## LiInSnSe4 (I-4), (100) surface
band alignment (HSE06, as a correction to r²SCAN+rVV10) results
remark: about 0.4 eV more on a face of like energy
HSE06 driving force for photocatalytic H₂ evolution at pH 7: -0.71 eV
lower of the HER and OER driving forces at pH 7 for the most stable facet (HSE06): -0.71 eV